First-principles data

Calculations on Li2ZnSiO4 (space group I-42m) with r2SCAN+U yield a formation energy of -2.55 eV per atom.